Simulation summary

compound  symmetry  theory  result
Mn2RhIr6  C2/m  DFT (r2SCAN)  unit-cell volume (18 atoms) 251.6 Å³
Mo$_2$Pt$_2$Cu  I4mm  DFT-PBE  cell volume (Z = 2) 147.9 Å³; volume per atom 14.79 Å³